When FePd$_{3}$ [Imm2, orthorhombic] is calculated with DFT (r2SCAN), the energy above the convex hull is 57 meV atom⁻¹, the atomization energy per atom is 4.34 eV per atom, the total density of states (TDOS) at E$_{F}$ is 0.51 per eV per atom, the γ$_{band}$ is 4.80 mJ/(mol K²) and the mass density is 10.75 g/cm^3. In experiments on FePd3 (Pm-3m), the Sommerfeld coefficient is 32.68 mJ/(mol K²) (atomically ordered alloy).
When Mg2CuAu9 [P4/mmm] is calculated with DFT (r2SCAN), the energy above the convex hull is 19 meV atom⁻¹, the atomization energy per atom is 3.45 eV per atom, the total density of states (TDOS) at E$_{F}$ is 0.29 per eV per atom, the γ$_{band}$ is 8.3 mJ/(mol K²), the mass density is 15.45 g/cm^3 and the formation energy with SOC is -0.278 eV per atom.